{"formula": "rhombohedral CaPd₄O₈", "sg": "R3̄m, rhombohedral", "xc": "PBEsol", "unit cell volume (hexagonal axes) [Å³]": 542.5, "number of formula units Z": 3}
{"formula": "orthorhombic MnCoPtPd", "sg": "Pmm2, orthorhombic", "xc": "PET-OMat-S (machine-learned potential)", "cell volume V [Å³]": 56.31, "number of formula units Z": 1}